Simulation summary

We ran PET-OMAD-S (machine-learned potential) on HfTiSi4 [Amm2] and found that its unit cell volume (12 atoms) is 178.9 Å³ and its volume per atom is 14.91 Å³.